Simulation summary

## Ag4CuCd (C2/m)
r2SCAN+SOC results
unit cell volume (12 atoms): 201.3 Å³

## InCuAgSc (F-43m)
PBEsol results
unit cell volume: 276.3 Å³
number of formula units Z: 4

## Cu3Ni (Cmmm)
PBEsol results
unit cell volume (Z = 2): 88.12 Å³

## Al2ZnO4 spinel (Fd-3m)
PBE results
unit cell volume (56 atoms): 546.0 Å³

## MgNb2Ru3 (P-3m1)
r2SCAN results
unit cell volume (6 atoms): 91.98 Å³

## TiWB (Cmcm)
r2SCAN results
unit cell volume (Z = 4): 147.1 Å³

## Sn2CuAu (P-3m1)
PET-OMat-S (machine-learned potential) results
unit cell volume (4 atoms): 86.43 Å³
volume per atom: 21.61 Å³

## Sr2InSi (Amm2)
r2SCAN results
unit cell volume (Z = 2): 256.5 Å³